formula  space group  theory  result
Ba2CuO3  Immm  r²SCAN  T_MFA 423 K; Curie-Weiss temperature θCW -301 K; magnon bandwidth W 516 meV; highest magnon speed 320 km/s
BaMgMnS3  Cmcm  r²SCAN  T_MFA 257 K; Curie-Weiss temperature θCW -387 K; magnon bandwidth W 34 meV; highest magnon speed 21 km/s; spin-wave velocity along the slowest direction 1.5 km/s